DFT results

## α-MgSO4
the Bethe-Salpeter equation (on r²SCAN's bands) results
lowest singlet exciton binding energy from the Bethe–Salpeter equation: 1.169 eV
ΔEST: 505.9 meV
energy difference ΔE between the first non-dark singlet state and the lowest singlet state: 685 meV

## orthorhombic NbMg6O8 [Cmme], gap: G0W0
the Bethe-Salpeter equation (on r²SCAN's bands) results
lowest singlet exciton binding energy from the Bethe–Salpeter equation: 1.550 eV
energy difference ΔE between the first non-dark singlet state and the lowest singlet state: 1550 meV
ΔEST: 446.9 meV